At the r2SCAN+rVV10 level, Cs5SiAs3 (space group Pnma) shows a Pugh ratio (K/G) of 2.14, a compressional wave velocity of 2.54 km/s, a shear wave velocity of 1.36 km/s, a mean acoustic wave velocity of 1.52 km/s, a θ_Debye of 135 K and a minimum phonon thermal conductivity of 0.26 W m⁻¹ K⁻¹.
According to r2SCAN+rVV10, MoO2F2 (space group Cmcm) has a Pugh ratio (K/G) of 1.30, a compressional wave velocity of 4.34 km/s, a shear wave velocity of 2.67 km/s, a mean acoustic wave velocity of 2.95 km/s, a θ_Debye of 377 K and a minimum phonon thermal conductivity of 0.99 W m⁻¹ K⁻¹.
According to r2SCAN, Y2Sc2Sn2C (space group I4/mmm) (remark: metallic, and in good metals electrons carry most of the heat) has a Pugh ratio (K/G) of 1.44, a compressional wave velocity of 5.40 km/s, a shear wave velocity of 3.25 km/s, a mean acoustic wave velocity of 3.59 km/s, a θ_Debye of 376 K and a minimum phonon thermal conductivity of 0.82 W m⁻¹ K⁻¹.
At the r2SCAN+rVV10 level, C8H6N2O4 (space group C2221) shows a Pugh ratio (K/G) of 2.81, a compressional wave velocity of 3.82 km/s, a shear wave velocity of 1.88 km/s, a mean acoustic wave velocity of 2.11 km/s, a θ_Debye of 298 K and a minimum phonon thermal conductivity of 0.95 W m⁻¹ K⁻¹.
According to r2SCAN, GaFeCr2N (space group P4/mmm) (remark: metallic, and in good metals electrons carry most of the heat) has a Pugh ratio (K/G) of 1.86, a compressional wave velocity of 5.78 km/s, a shear wave velocity of 3.24 km/s, a mean acoustic wave velocity of 3.60 km/s, a θ_Debye of 468 K and a minimum phonon thermal conductivity of 1.3 W m⁻¹ K⁻¹.
According to r2SCAN, V5Mn4Co (space group P4/mmm) (remark: metallic, and in good metals electrons carry most of the heat) has a Pugh ratio (K/G) of 1.24, a compressional wave velocity of 5.68 km/s, a shear wave velocity of 3.54 km/s, a mean acoustic wave velocity of 3.91 km/s, a θ_Debye of 496 K and a minimum phonon thermal conductivity of 1.3 W m⁻¹ K⁻¹.
At the r2SCAN+U level, LiFeSe4O10 (space group Pnc2) shows a Pugh ratio (K/G) of 1.68, a compressional wave velocity of 4.93 km/s, a shear wave velocity of 2.84 km/s, a mean acoustic wave velocity of 3.16 km/s, a θ_Debye of 398 K and a minimum phonon thermal conductivity of 1.1 W m⁻¹ K⁻¹.
At the r2SCAN level, BeLiN (space group P21/c) shows a Pugh ratio (K/G) of 1.40, a compressional wave velocity of 9.90 km/s, a shear wave velocity of 5.98 km/s, a mean acoustic wave velocity of 6.61 km/s, a θ_Debye of 969 K and a minimum phonon thermal conductivity of 2.9 W m⁻¹ K⁻¹.
According to r2SCAN, Cr3MoHf2 (space group R-3m) (remark: metallic, and in good metals electrons carry most of the heat) has a Pugh ratio (K/G) of 1.80, a compressional wave velocity of 4.21 km/s, a shear wave velocity of 2.38 km/s, a mean acoustic wave velocity of 2.65 km/s, a θ_Debye of 313 K and a minimum phonon thermal conductivity of 0.79 W m⁻¹ K⁻¹.
According to r2SCAN+rVV10, CeNa2Sb2Se6 (space group C2/m) has a Pugh ratio (K/G) of 1.70, a compressional wave velocity of 3.40 km/s, a shear wave velocity of 1.95 km/s, a mean acoustic wave velocity of 2.17 km/s, a θ_Debye of 213 K and a minimum phonon thermal conductivity of 0.44 W m⁻¹ K⁻¹.
According to r2SCAN, CoZn13 (space group C2/m) (remark: metallic, and in good metals electrons carry most of the heat) has a Pugh ratio (K/G) of 2.22, a compressional wave velocity of 4.60 km/s, a shear wave velocity of 2.44 km/s, a mean acoustic wave velocity of 2.73 km/s, a θ_Debye of 338 K and a minimum phonon thermal conductivity of 0.92 W m⁻¹ K⁻¹.
According to r2SCAN+U, Cr2FeBaO8 (space group P-1) has a Pugh ratio (K/G) of 0.92, a compressional wave velocity of 3.64 km/s, a shear wave velocity of 2.43 km/s, a mean acoustic wave velocity of 2.65 km/s, a θ_Debye of 320 K and a minimum phonon thermal conductivity of 0.78 W m⁻¹ K⁻¹.